Simulation summary

TcRh2 [P-6m2, #187] was studied in DFT-PBEsol, where its crystal density equals 12.30 g/cm³ and its total density of states (TDOS) at E_F equals 0.97 per eV per atom.